Simulation summary

* CaPd4ZnSb2 in R-3m: r²SCAN average Bader charge of Ca 1.44 e, average Bader charge of Pd -0.54 e, average Bader charge of Zn 0.57 e, average Bader charge of Sb 0.08 e